Computed values

With r2SCAN meta-GGA, we obtain for EuMnO3 (europium manganese oxide) (Pnma) (remark: the magnetic order is undecided) a magnetic moment per formula unit of 2.84 μB.

With SCAN, we obtain for CoNi4Al3Si2 (cobalt nickel aluminum silicide) (Amm2) (remark: another spin order may be lower) a magnetic moment per formula unit of 0.84 μB.

With r2SCAN+rVV10, we obtain for Ag2AsCuSe4 (I-4) a magnetic moment per formula unit of 0.00 μB.

With r2SCAN+rVV10, we obtain for MgGa2Te4 (Pc) a magnetic moment per formula unit of 0.00 μB.

Calculations on Zr5Al3C (zirconium aluminum carbide) (P6_3/mcm) with r2SCAN meta-GGA yield a magnetic moment per formula unit of 0.00 μB.

With r2SCAN+rVV10, we obtain for intermetallic Cd3In (Cmcm) a magnetic moment per formula unit of 0.00 μB.

With r2SCAN+U, we obtain for Mg3VO4 (magnesium vanadium oxide) (R-3m) a magnetic moment per formula unit of 0.00 μB.

Calculations on Lu2Hf2O7 (P1) with r2SCAN meta-GGA yield a magnetic moment per formula unit of 0.00 μB.

With r2SCAN+U, we obtain for O5SV (P-1) a magnetic moment per formula unit of 1.00 μB.

With r2SCAN meta-GGA, we obtain for CeGdAs (cerium gadolinium arsenide) (I4/mmm) a magnetic moment per formula unit of 6.80 μB.

With HSE06 hybrid DFT, we obtain for Ru4S3OCl4 (P3m1) (remark: doubtful; another spin order may be lower) a magnetic moment per formula unit of 2.00 μB.

With r2SCAN+rVV10, we obtain for In2Ga3Se3 (indium gallium selenide) (P-3) a magnetic moment per formula unit of 0.00 μB.